Simulation summary

Formula & Method & Remark & κ$_{AF}$(300 K) [W/(m·K)] & Thermal diffusivity at 300 K [mm²/s] \\
\hline
amorphous Zr$_{0.57}$Hf$_{0.43}$O$_{2}$ & r2SCAN+rVV10 & a learned potential made the glass; this method failed its lab check; its conductivities tend to be low & 0.943 & 0.367 \\